Q: What does SevenNet-l3i5 (machine-learned potential) give for IrPd7 [Fm-3m]?
A: The conventional cell volume is 489.0 Å³ and the number of formula units Z is 4.

Task: estimate the PBEsol result for LaNiSi2 [R-3m, #166].
Answer: unit cell volume (hexagonal axes) 213.4 Å³ and number of atoms in the cell 12

Q: What does r2SCAN give for SiB3N4 [R-3m]?
A: The cell volume (hexagonal axes, Z = 6) is 483.4 Å³.

Q: What does HSE06 give for SrGa2H2 [P-3m1, #164]?
A: The cell volume V is 78.84 Å³ and the number of formula units Z is 1.

Q: What does r2SCAN+rVV10 give for Rb2CuCl4 [I4/mmm, #139]?
A: The unit cell volume (14 atoms) is 375.9 Å³.

Q: What does PET-MAD-S 1.6+D3(BJ) (machine-learned potential) give for As2Te3 [C2/m, #12]?
A: The volume of the unit cell is 585.8 Å³, the number of atoms in the cell is 20 and the volume per atom is 29.29 Å³.

Task: estimate the PET-MAD-S 1.6 (machine-learned potential) result for Li2ZrWO6 [R3, #146].
Answer: unit cell volume (hexagonal axes) 320.0 Å³, number of formula units Z 3 and volume per atom 10.67 Å³

Q: What does PET-MAD-S 1.6 (machine-learned potential) give for CaYAgS3 [P2_1/m, #11]?
A: The unit cell volume (Z = 2) is 266.8 Å³.

Task: estimate the r2SCAN+rVV10 result for Ta6Mo5Co [Immm, #71].
Answer: volume of the conventional unit cell (Z = 2) 386.4 Å³ and volume per atom 16.10 Å³

Q: What does vdW-DF2 give for SnAsS [P-1, #2]?
A: The unit cell volume is 188.0 Å³ and the number of atoms in the cell is 6.

Task: estimate the r2SCAN+rVV10 result for Al2TiTe5 [C2/m].
Answer: unit cell volume (Z = 12) 2922 Å³ and volume per atom 30.44 Å³

Q: What does r2SCAN+D4 give for fcc Ca [Fm-3m]?
A: The conventional cell volume is 171.4 Å³ and the number of atoms in the cell is 4.

Q: What does PBE give for Lu3Fe11C4 [P6/mmm]?
A: The cell volume V is 207.9 Å³, the number of atoms in the cell is 18 and the volume per atom is 11.55 Å³.

Task: estimate the MACE-MPA-0 (machine-learned potential) result for La2PtCu [Amm2, #38].
Answer: cell volume 203.7 Å³, number of atoms in the cell 8 and volume per atom 25.47 Å³

Task: estimate the CHGNet 0.3.0 (machine-learned potential) result for Ba3ScCo2O9 [P-3m1].
Answer: unit cell volume (Z = 1) 200.4 Å³

Task: estimate the r2SCAN result for Sr3Ag2Al4 [C2/m, #12].
Answer: unit cell volume 484.7 Å³, number of atoms in the cell 18 and volume per atom 26.93 Å³